According to HISS, Hf2CoNi6 (C2/m) has a density of states within about 0.2 eV of the Fermi level of 0.345 states/eV per atom, a spin polarisation near the Fermi level of -3.50 % and a largest spin moment on one atom of 1.915 μB.
At the HISS level, hexagonal Y-Ni-Zn compound YNi2Zn3 (P6/mmm, No. 191) shows a density of states within about 0.2 eV of the Fermi level of 0.464 states/eV per atom.
According to DFT-HSE06, orthorhombic Pd-Cu-Au-Zn compound Pd2CuAuZn (Cmcm, No. 63) has a density of states within about 0.2 eV of the Fermi level of 0.231 states/eV per atom.
At the DFT-PBEsol level, orthorhombic Sc-Ir-Co-Ga compound Sc2IrCoGa4 (Amm2, No. 38) (biaxially strained by -2% in the (001) plane) shows a density of states within about 0.2 eV of the Fermi level of 0.717 states/eV per atom, an energy relative to the unstrained cell of 9.184 meV/atom and a mean in-plane stress, positive in tension of -4.490 GPa.
At the MS-B86bl level, tetragonal Sc-Ru-Co compound Sc4RuCo (I422, No. 97) (at a pressure of 6 GPa) shows a density of states within about 0.2 eV of the Fermi level of 0.939 states/eV per atom.
At the DFT-r2SCAN level, rhombohedral Hf-Ta-Mn compound Hf2TaMn3 (R-3m, No. 166) shows a density of states within about 0.2 eV of the Fermi level of 0.668 states/eV per atom, a spin polarisation near the Fermi level of -21.69 %, a shear modulus (Hill average) of 73.40 GPa, a Young's modulus (Hill average) of 184.8 GPa, an elastic constant C11 of 250.6 GPa and an elastic constant C12 of 62.60 GPa.
According to PBEsol+D3(BJ), monoclinic Au-Cu-Ag compound Au3CuAg2 (C2/m, No. 12) (+1.5% [010] uniaxial strain) has a density of states within about 0.2 eV of the Fermi level of 0.274 states/eV per atom.
At the MGGAC level, tetragonal Nb-Pt compound Nb3Pt4 (I4/mmm, No. 139) shows a density of states within about 0.2 eV of the Fermi level of 0.592 states/eV per atom.
According to DFT-r2SCAN, orthorhombic titanium tantalum germanide Ti2TaGe6 (C222, No. 21) has a density of states within about 0.2 eV of the Fermi level of 0.314 states/eV per atom.
According to MS0, a two-dimensional structure of tin niobium sulfide Sn2NbS6 has a density of states within about 0.2 eV of the Fermi level of 0.200 states/eV per atom.
According to DFT-PBEsol, orthorhombic As2Sb2Se3Te3 (Imm2, No. 44) has a density of states within about 0.2 eV of the Fermi level of 0.578 states/eV per atom.
According to WC, trigonal GaInPSb (P3m1, No. 156) has a density of states within about 0.2 eV of the Fermi level of 0.156 states/eV per atom and a mean Fermi velocity of 3.364 10⁵ m/s.